DFT-PBEsol run on MnFeAl2Sn2 (P-4m2) finished: volume of the unit cell = 99.53 Å³, number of formula units Z = 1, volume per atom = 16.59 Å³
DFT (r2SCAN) run on LuScO3 (Ibca) finished: volume of the unit cell = 1030 Å³, number of atoms in the cell = 80, volume per atom = 12.88 Å³